DFT results

GeSbSe [Pnna], at 300 K by r2SCAN+rVV10 => lattice thermal conductivity along the a axis within a single 100 nm grain 1.5 W/(m K), lattice thermal conductivity along the b axis within a single 100 nm grain 1.8 W/(m K), lattice thermal conductivity κL of an individual 100 nm crystallite along the c axis 0.29 W/(m K)
NaEr(SO₄)₂ [P2₁/m], absolute temperature 300 K by DFT (r2SCAN) => lattice thermal conductivity along the a axis within a single 100 nm grain 1.8 W/(m K), lattice thermal conductivity along the b axis within a single 100 nm grain 1.9 W/(m K), lattice thermal conductivity κL of an individual 100 nm crystallite along the c axis 0.76 W/(m K)
Sr₃InP₃ [Pnma], absolute temperature 600 K by r2SCAN+rVV10 => lattice thermal conductivity along the a axis within a single 100 nm grain 0.63 W/(m K), lattice thermal conductivity along the b axis within a single 100 nm grain 1.4 W/(m K), lattice thermal conductivity κL of an individual 100 nm crystallite along the c axis 0.80 W/(m K)
Sr₂CaS₃ [Immm], absolute temperature 600 K by r2SCAN+rVV10 => lattice thermal conductivity along the a axis within a single 100 nm grain 3.2 W/(m K), lattice thermal conductivity along the b axis within a single 100 nm grain 3.0 W/(m K), lattice thermal conductivity κL of an individual 100 nm crystallite along the c axis 2.3 W/(m K)
CaBiSbO₆ [P3̄1c], absolute temperature 600 K by DFT (r2SCAN) => lattice thermal conductivity along the a axis within a single 100 nm grain 3.4 W/(m K), lattice thermal conductivity along the b axis within a single 100 nm grain 3.4 W/(m K), lattice thermal conductivity κL of an individual 100 nm crystallite along the c axis 1.5 W/(m K)
MgHgSn2P4 [I-4], at 300 K by r2SCAN+rVV10 => lattice thermal conductivity along the a axis within a single 100 nm grain 2.4 W/(m K), lattice thermal conductivity along the b axis within a single 100 nm grain 2.4 W/(m K), lattice thermal conductivity κL of an individual 100 nm crystallite along the c axis 1.6 W/(m K)
BaMnSe₂ [P2₁/c], absolute temperature 300 K by r2SCAN+rVV10 => lattice thermal conductivity along the a axis within a single 100 nm grain 1.2 W/(m K), lattice thermal conductivity along the b axis within a single 100 nm grain 1.5 W/(m K), lattice thermal conductivity κL of an individual 100 nm crystallite along the c axis 1.2 W/(m K)
Cu2MgSiTe3S [Cm], at 600 K by r2SCAN+rVV10 => lattice thermal conductivity along the a axis within a single 100 nm grain 1.6 W/(m K), lattice thermal conductivity along the b axis within a single 100 nm grain 1.3 W/(m K), lattice thermal conductivity κL of an individual 100 nm crystallite along the c axis 1.3 W/(m K)
Ti(PO₄)F [C2/c], absolute temperature 300 K by DFT (r2SCAN) => lattice thermal conductivity along the a axis within a single 100 nm grain 7.3 W/(m K), lattice thermal conductivity along the b axis within a single 100 nm grain 2.8 W/(m K), lattice thermal conductivity κL of an individual 100 nm crystallite along the c axis 6.5 W/(m K)
InMoO₄ [P2₁/c], absolute temperature 300 K by r2SCAN+U => lattice thermal conductivity along the a axis within a single 100 nm grain 3.1 W/(m K), lattice thermal conductivity along the b axis within a single 100 nm grain 4.8 W/(m K), lattice thermal conductivity κL of an individual 100 nm crystallite along the c axis 4.0 W/(m K)
tetragonal TlInSe2 [I4/mcm], at 300 K by r2SCAN+rVV10 => lattice thermal conductivity along the a axis within a single 100 nm grain 0.33 W/(m K), lattice thermal conductivity along the b axis within a single 100 nm grain 0.33 W/(m K), lattice thermal conductivity κL of an individual 100 nm crystallite along the c axis 1.4 W/(m K)
Cu₂InGaTe₄ [I4̄2m], absolute temperature 600 K by r2SCAN+rVV10 => lattice thermal conductivity along the a axis within a single 100 nm grain 2.5 W/(m K), lattice thermal conductivity along the b axis within a single 100 nm grain 2.5 W/(m K), lattice thermal conductivity κL of an individual 100 nm crystallite along the c axis 1.9 W/(m K)
Mg2ZnO3 [Cc], at 300 K by DFT (r2SCAN) => lattice thermal conductivity along the a axis within a single 100 nm grain 14 W/(m K), lattice thermal conductivity along the b axis within a single 100 nm grain 12 W/(m K), lattice thermal conductivity κL of an individual 100 nm crystallite along the c axis 16 W/(m K)
PtGeO₄ [C2/m], absolute temperature 600 K by r2SCAN+rVV10 => lattice thermal conductivity along the a axis within a single 100 nm grain 5.5 W/(m K), lattice thermal conductivity along the b axis within a single 100 nm grain 26 W/(m K), lattice thermal conductivity κL of an individual 100 nm crystallite along the c axis 18 W/(m K)
MgBeTe₂ [I4̄2d], absolute temperature 300 K by r2SCAN+rVV10 => lattice thermal conductivity along the a axis within a single 100 nm grain 7.4 W/(m K), lattice thermal conductivity along the b axis within a single 100 nm grain 7.4 W/(m K), lattice thermal conductivity κL of an individual 100 nm crystallite along the c axis 6.5 W/(m K)
Sr₂BiGaS₅ [Cmc2₁], absolute temperature 600 K by r2SCAN+rVV10 => lattice thermal conductivity along the a axis within a single 100 nm grain 1.3 W/(m K), lattice thermal conductivity along the b axis within a single 100 nm grain 0.53 W/(m K), lattice thermal conductivity κL of an individual 100 nm crystallite along the c axis 0.56 W/(m K)
Sr₂ZnSbN [P2₁/m], absolute temperature 300 K by r2SCAN+rVV10 => lattice thermal conductivity along the a axis within a single 100 nm grain 2.0 W/(m K), lattice thermal conductivity along the b axis within a single 100 nm grain 3.2 W/(m K), lattice thermal conductivity κL of an individual 100 nm crystallite along the c axis 1.4 W/(m K)
2H delafossite CuCrO₂, absolute temperature 600 K by r2SCAN+U => lattice thermal conductivity along the a axis within a single 100 nm grain 14 W/(m K), lattice thermal conductivity along the b axis within a single 100 nm grain 14 W/(m K), lattice thermal conductivity κL of an individual 100 nm crystallite along the c axis 19 W/(m K)
MgScCrS₄ [Imma], absolute temperature 600 K by DFT (r2SCAN) => lattice thermal conductivity along the a axis within a single 100 nm grain 3.9 W/(m K), lattice thermal conductivity along the b axis within a single 100 nm grain 3.8 W/(m K), lattice thermal conductivity κL of an individual 100 nm crystallite along the c axis 3.4 W/(m K)
BaYCuTe₃ [Cmcm], absolute temperature 300 K by r2SCAN+rVV10 => lattice thermal conductivity along the a axis within a single 100 nm grain 2.0 W/(m K), lattice thermal conductivity along the b axis within a single 100 nm grain 0.70 W/(m K), lattice thermal conductivity κL of an individual 100 nm crystallite along the c axis 1.1 W/(m K)
Ba₃Mn₂ScO₉ [P6₃/mmc], absolute temperature 600 K by r2SCAN+U => lattice thermal conductivity along the a axis within a single 100 nm grain 1.6 W/(m K), lattice thermal conductivity along the b axis within a single 100 nm grain 1.6 W/(m K), lattice thermal conductivity κL of an individual 100 nm crystallite along the c axis 1.9 W/(m K)
MnCrO₄ [Cmcm], absolute temperature 300 K by r2SCAN+U => lattice thermal conductivity along the a axis within a single 100 nm grain 6.0 W/(m K), lattice thermal conductivity along the b axis within a single 100 nm grain 3.6 W/(m K), lattice thermal conductivity κL of an individual 100 nm crystallite along the c axis 4.4 W/(m K)
CaIn₂P₂ [P6₃/mmc], absolute temperature 300 K by DFT (r2SCAN) => lattice thermal conductivity along the a axis within a single 100 nm grain 3.6 W/(m K), lattice thermal conductivity along the b axis within a single 100 nm grain 3.6 W/(m K), lattice thermal conductivity κL of an individual 100 nm crystallite along the c axis 2.5 W/(m K)
Mn2FeWO6 [P1], at 300 K by r2SCAN+U => lattice thermal conductivity along the a axis within a single 100 nm grain 2.6 W/(m K), lattice thermal conductivity along the b axis within a single 100 nm grain 2.4 W/(m K), lattice thermal conductivity κL of an individual 100 nm crystallite along the c axis 2.2 W/(m K)
Ca₂MnGeO₆ [P2₁/c], absolute temperature 300 K by r2SCAN+U => lattice thermal conductivity along the a axis within a single 100 nm grain 5.2 W/(m K), lattice thermal conductivity along the b axis within a single 100 nm grain 5.2 W/(m K), lattice thermal conductivity κL of an individual 100 nm crystallite along the c axis 5.5 W/(m K)
BaAl₂S₄ [I422], absolute temperature 600 K by r2SCAN+rVV10 => lattice thermal conductivity along the a axis within a single 100 nm grain 1.0 W/(m K), lattice thermal conductivity along the b axis within a single 100 nm grain 1.0 W/(m K), lattice thermal conductivity κL of an individual 100 nm crystallite along the c axis 4.2 W/(m K)
γ-Y₂Si₂O₇, absolute temperature 300 K by DFT (r2SCAN) => lattice thermal conductivity along the a axis within a single 100 nm grain 3.8 W/(m K), lattice thermal conductivity along the b axis within a single 100 nm grain 3.8 W/(m K), lattice thermal conductivity κL of an individual 100 nm crystallite along the c axis 4.3 W/(m K)
Y5Ge4 [Cmce], at 600 K by DFT (r2SCAN) (remark: metallic, and in good metals electrons carry most of the heat; by r2SCAN, their part is 6.7 W/(m K) at 300 K; the lattice part leaves out scattering by electrons, so may be too high) => lattice thermal conductivity along the a axis within a single 100 nm grain 1.1 W/(m K), lattice thermal conductivity along the b axis within a single 100 nm grain 1.1 W/(m K), lattice thermal conductivity κL of an individual 100 nm crystallite along the c axis 1.2 W/(m K)
La₄YN₅ [I4], absolute temperature 300 K by DFT (r2SCAN) => lattice thermal conductivity along the a axis within a single 100 nm grain 3.3 W/(m K), lattice thermal conductivity along the b axis within a single 100 nm grain 3.3 W/(m K), lattice thermal conductivity κL of an individual 100 nm crystallite along the c axis 3.1 W/(m K)
NiIn₂SnO₆ [R3], absolute temperature 600 K by r2SCAN+U => lattice thermal conductivity along the a axis within a single 100 nm grain 3.6 W/(m K), lattice thermal conductivity along the b axis within a single 100 nm grain 3.6 W/(m K), lattice thermal conductivity κL of an individual 100 nm crystallite along the c axis 3.3 W/(m K)
chalcopyrite BeSnN₂, absolute temperature 300 K by DFT (r2SCAN) => lattice thermal conductivity along the a axis within a single 100 nm grain 12 W/(m K), lattice thermal conductivity along the b axis within a single 100 nm grain 12 W/(m K), lattice thermal conductivity κL of an individual 100 nm crystallite along the c axis 12 W/(m K)
PrOI [P4/nmm], absolute temperature 300 K by r2SCAN+rVV10 => lattice thermal conductivity along the a axis within a single 100 nm grain 6.5 W/(m K), lattice thermal conductivity along the b axis within a single 100 nm grain 6.5 W/(m K), lattice thermal conductivity κL of an individual 100 nm crystallite along the c axis 0.74 W/(m K)